Computed values

Na6TeSeH2 (Fm-3m) was studied in PBEsol, where its longitudinal sound velocity v<sub>l</sub> (polycrystalline) equals 4.312 km s⁻¹, its transverse sound velocity v<sub>t</sub> of the polycrystalline aggregate equals 2.649 km s⁻¹ and its Debye temperature from elastic constants equals 322.9 K.
Al<sub>6</sub>Ga<sub>3</sub>Zr<sub>2</sub>Hf (Fmmm, no. 69) was studied in PBEsol, where its longitudinal sound velocity v<sub>l</sub> (polycrystalline) equals 6.201 km s⁻¹, its transverse sound velocity v<sub>t</sub> of the polycrystalline aggregate equals 3.834 km s⁻¹ and its Debye temperature from elastic constants equals 488.8 K.
BaSrCa2Sb2O (Imm2) was studied in PBEsol, where its longitudinal sound velocity v<sub>l</sub> (polycrystalline) equals 3.956 km s⁻¹, its transverse sound velocity v<sub>t</sub> of the polycrystalline aggregate equals 2.306 km s⁻¹ and its Debye temperature from elastic constants equals 248.3 K.
CdZnMg<sub>2</sub>Se<sub>4</sub> (Cm, no. 8) was studied in HSE06, where its longitudinal sound velocity v<sub>l</sub> (polycrystalline) equals 4.242 km s⁻¹, its transverse sound velocity v<sub>t</sub> of the polycrystalline aggregate equals 2.111 km s⁻¹ and its Debye temperature from elastic constants equals 237.5 K.